PBEsol predicts that hexagonal ZrPd3Si2 (P6/mmm) has a unit cell volume (6 atoms) of 93.86 Å³.
r2SCAN predicts that triclinic MgHg2CdGe2Si2P8 (P1) has a unit cell volume of 347.8 Å³, a number of formula units Z of 1 and a volume per atom of 21.74 Å³.